Simulation summary

Compound; Space group; Theory; Result
Pd₃S; Cmcm; DFT-HSE06; "conventional cell volume 250.5 Å³; number of formula units Z 4"
HgAs₂O₃; P6/mmm; optB86b-vdW; conventional cell volume (12 atoms) 276.0 Å³